First-principles data

With DFT (r2SCAN), we obtain for intermetallic Y6NiAl2 in #189 a permittivity at 633 nm (ε1) of 2.3 and a permittivity at 633 nm (ε2) of 13. With DFT (r2SCAN), we obtain for PtCuAg2 in P4mm a permittivity at 633 nm (ε1) of -9.8 and a permittivity at 633 nm (ε2) of 17. With DFT (r2SCAN), we obtain for intermetallic Hf3Pd3Al2 in #193 a permittivity at 633 nm (ε1) of 8.7 and a permittivity at 633 nm (ε2) of 22. With DFT (r2SCAN), we obtain for yttrium zinc selenide (Y5ZnSe4) in #87 a permittivity at 633 nm (ε1) of -0.95 and a permittivity at 633 nm (ε2) of 8.3. With DFT (r2SCAN), we obtain for intermetallic ScCu2In in #194 a permittivity at 633 nm (ε1) of 4.3 and a permittivity at 633 nm (ε2) of 15. With DFT (r2SCAN), we obtain for YZrFe4Si4 in P4/mmm a permittivity at 633 nm (ε1) of -0.04 and a permittivity at 633 nm (ε2) of 17. With DFT (r2SCAN), we obtain for magnesium gold germanide (MgAu5Ge) in #123 a permittivity at 633 nm (ε1) of -19 and a permittivity at 633 nm (ε2) of 12. With r2SCAN+rVV10, we obtain for intermetallic MgBi3 in #44 a permittivity at 633 nm (ε1) of -12 and a permittivity at 633 nm (ε2) of 29. With DFT (r2SCAN), we obtain for intermetallic Gd5Ga3 in #130 a permittivity at 633 nm (ε1) of -2.4 and a permittivity at 633 nm (ε2) of 15. Calculations on ordered YIn0.8Ga0.2 in #123 with DFT (r2SCAN) yield a permittivity at 633 nm (ε1) of -2.7 and a permittivity at 633 nm (ε2) of 27. Calculations on copper palladium oxide (Cu3Pd4O12) in #204 with DFT (r2SCAN) yield a permittivity at 633 nm (ε1) of 6.6 and a permittivity at 633 nm (ε2) of 13. Calculations on strontium gold germanide (Sr2Au5Ge) in #107 with DFT (r2SCAN) yield a permittivity at 633 nm (ε1) of -6.2 and a permittivity at 633 nm (ε2) of 14. With DFT (r2SCAN), we obtain for intermetallic Mg3Ni4Sn2 in #164 a permittivity at 633 nm (ε1) of 5.1 and a permittivity at 633 nm (ε2) of 14. With DFT (r2SCAN), we obtain for intermetallic Y6Ag5Ga in #65 a permittivity at 633 nm (ε1) of -2.6 and a permittivity at 633 nm (ε2) of 9.7. Calculations on intermetallic CaCu2Ga5 in #71 with DFT (r2SCAN) yield a permittivity at 633 nm (ε1) of -11 and a permittivity at 633 nm (ε2) of 40. With DFT (r2SCAN), we obtain for intermetallic BaIrAl2 in #166 a permittivity at 633 nm (ε1) of -2.2 and a permittivity at 633 nm (ε2) of 11. Calculations on Pd15PtIn4 in P4/mmm with DFT (r2SCAN) yield a permittivity at 633 nm (ε1) of -5.8 and a permittivity at 633 nm (ε2) of 21. Calculations on scandium nickel boride (ScNiB4) in #139 with DFT (r2SCAN) yield a permittivity at 633 nm (ε1) of 2.1 and a permittivity at 633 nm (ε2) of 20. Calculations on BaSbI in Cmcm with r2SCAN+rVV10 yield a permittivity at 633 nm (ε1) of 0.01 and a permittivity at 633 nm (ε2) of 1.5. Calculations on nickel cobalt selenide (NiCoSe4) in #10 with r2SCAN+rVV10 yield a permittivity at 633 nm (ε1) of -0.43 and a permittivity at 633 nm (ε2) of 22. Calculations on potassium cerium protactinium oxide (K4CePa3O12) in #229 with DFT (r2SCAN) yield a permittivity at 633 nm (ε1) of 3.1 and a permittivity at 633 nm (ε2) of 0.30. With DFT (r2SCAN), we obtain for magnesium bismuth antimonide (Mg14BiSb) in #187 a permittivity at 633 nm (ε1) of -30 and a permittivity at 633 nm (ε2) of 27. With DFT (r2SCAN), we obtain for Ca3CuAl3Ge2 in P-62m a permittivity at 633 nm (ε1) of 1.1 and a permittivity at 633 nm (ε2) of 29. With r2SCAN+rVV10, we obtain for yttrium tin telluride (Y3SnTe2) in #71 a permittivity at 633 nm (ε1) of 7.1 and a permittivity at 633 nm (ε2) of 11.